Computed values

magnesium nickel tin oxide MgNiSn2O6 (space group R3), spins ferromagnetic; r2SCAN; max. atomic spin moment ms 1.693 μB
magnesium manganese selenide Mg2MnSe3 (space group Imm2), at 4 GPa; BEEF-vdW; max. atomic spin moment ms 4.235 μB
Cd3MnS3Se (space group Amm2), +2% biaxial strain in the (001) plane; PBEsol+SOC; max. atomic spin moment ms 4.264 μB; magnitude of the largest atomic orbital magnetic moment 0.003 μB
NaCoO2 (space group P4/nmm); rev-vdW-DF2+U (remark: not the ground state); max. atomic spin moment ms 3.047 μB